Calculated properties

Crystal & Space group & Functional & Electronic part of the relative permittivity (ε$_{el}$) & ε$_{ion}$ & Refr. index & Birefringence δ & Reflectance R (hν < E$_{g}$) & Electronic polarizability α$_{e}$ [Å³ per formula unit] \\
\hline
MgZnTe$_{2}$ & P$\bar{4}$m2, #115 & r2SCAN and r2SCAN+rVV10 & 6.26 & 2.51 & 2.50 & 0.031 & 0.184 & 18.7 \\